First-principles data

Formula  Symmetry  Method  Result
delta-WN  P-6m2  PBEsol  conventional cell volume (Z = 1) 20.20 Å³
rhombohedral AlGaSe2Te  R3m  rev-vdW-DF2  cell volume (hexagonal axes) 380.1 Å³; number of atoms in the cell 15